Simulation summary

PBEsol+DMFT gives V2Co3 (I4/mmm) (at 8 GPa) an electronic specific heat coefficient of 33.270 mJ/(mol K²).